PBE+D3 predicts that CuAs2O4 (space group P42/mbc, #135) (remark: the highest polar mode's) has a TO phonon at Γ of 710 cm⁻¹.

vdW-DF2 predicts that CsCl-type TlI (space group Pm-3m) has a TO phonon at Γ of 23.5 cm⁻¹. When it is measured, the zone-centre TO phonon is 52 cm⁻¹ (CsCl type).